At the DFT (LDA) level, TiNbSe4 (P2/m) shows a unit cell volume (6 atoms) of 119.9 Å³.
At the BEEF-vdW level, YTaS4 (P2/m, No. 10) shows a unit-cell volume of 150.3 Å³ and a number of atoms in the cell of 6.
According to DFT-PBEsol, AuCdGe8 (Cmmm, No. 65) has a conventional cell volume of 409.2 Å³ and a number of formula units Z of 2.
At the PET-MAD-S 1.6 (machine-learned potential) level, LiSbSe2 (R-3m, No. 166) shows a unit-cell volume (hexagonal axes, Z = 3) of 278.0 Å³.
At the r2SCAN+rVV10 level, Cs2HgZnCl6 (Fm-3m, No. 225) shows a volume of the unit cell of 1075 Å³ and a number of formula units Z of 4.
At the r2SCAN+rVV10 level, SrCeAuTeSe2 (C2/m, No. 12) shows a cell volume V of 692.9 Å³ and a number of atoms in the cell of 24.
At the DFT-r2SCAN level, ZrFe (Cmcm) shows a volume of the conventional unit cell of 140.2 Å³ and a number of formula units Z of 4.
At the DFT-r2SCAN level, Sr2CaMg3Sn4 (P-4m2, No. 115) shows a conventional cell volume (10 atoms) of 296.5 Å³ and a volume per atom of 29.65 Å³.
At the MACE-MPA-0+D3(BJ) (machine-learned potential) level, ordered InTe0.25Se0.5S0.25 (P3m1, No. 156) shows a conventional cell volume (8 atoms) of 243.9 Å³.
According to DFT (LDA), MgAg2GeTe4 (I-42m) has a unit cell volume of 484.7 Å³ and a number of formula units Z of 2.
At the DFT-r2SCAN level, NaSbW2O8 (I-4, No. 82) shows a conventional cell volume of 306.2 Å³, a number of formula units Z of 2 and a volume per atom of 12.76 Å³.
According to r2SCANh, CaGeN2 (I-42d, No. 122) has a unit cell volume of 209.0 Å³, a number of atoms in the cell of 16 and a volume per atom of 13.06 Å³.
At the DFT-r2SCAN level, zinc-blende lithium fluoride shows a conventional cell volume (8 atoms) of 78.96 Å³.
According to DFT-PBEsol, CdHgZn2S4 (P3m1) has a unit cell volume of 176.5 Å³, a number of formula units Z of 1 and a volume per atom of 22.07 Å³.
At the OFR2 level, Hf2MoCd (P4/mmm, No. 123) shows a volume of the conventional unit cell (Z = 1) of 77.26 Å³ and a volume per atom of 19.32 Å³.
According to DFT-r2SCAN, lanthanum beryllate (C2/c, No. 15) has a volume of the conventional unit cell of 411.8 Å³ and a number of atoms in the cell of 36.
At the r2SCAN+rVV10 level, Na2AcScTe4 (P2/m) shows a unit cell volume of 260.8 Å³, a number of atoms in the cell of 8 and a volume per atom of 32.60 Å³.
At the DFT-r2SCAN level, RbBeUS4 (P21/m, No. 11) shows a volume of the conventional unit cell of 331.0 Å³ and a number of atoms in the cell of 14.
According to DFT-r2SCAN, Co2Fe2PdPtNi2 (P2/m) has a cell volume V of 98.81 Å³, a number of atoms in the cell of 8 and a volume per atom of 12.35 Å³.
According to B3LYP, GaNb4S8 (F-43m, No. 216) has a conventional cell volume of 1049 Å³ and a number of formula units Z of 4.
According to DFT-r2SCAN, La4S4TeSe (C2/m) has a unit cell volume of 696.2 Å³, a number of formula units Z of 2 and a volume per atom of 34.81 Å³.
According to r2SCAN0, hydrogen trititanate (C2/m, No. 12) has a cell volume V of 551.0 Å³, a number of atoms in the cell of 48 and a volume per atom of 11.48 Å³.
According to DFT (LDA), InGa2P2Sb (Cm) has a conventional cell volume (Z = 4) of 583.7 Å³.
At the PBEsol, at 300 K with vibrations, on the crystal relaxed again in that level, Ta4AlC3 MAX phase shows a cell volume (Z = 2) of 202.4 Å³.